{"formula": "LaCsSeTe", "sg": "R3m, rhombohedral", "xc": "PET-OMAD-S (machine-learned potential)", "cell volume V (hexagonal axes) [Å³]": 457.2, "number of atoms in the cell": 12}
{"formula": "CsCr5S8 (cesium chromium sulfide)", "sg": "C2/m, monoclinic", "xc": "DFT-r2SCAN", "volume of the conventional unit cell (28 atoms) [Å³]": 540.7}
{"formula": "delafossite copper(I) ferrite", "xc": "r²SCAN+U", "volume of the conventional unit cell (hexagonal axes, Z = 3) [Å³]": 137.5}
{"formula": "orthorhombic perovskite neodymium scandium oxide", "xc": "r²SCAN+D4", "conventional cell volume (Z = 4) [Å³]": 257.8}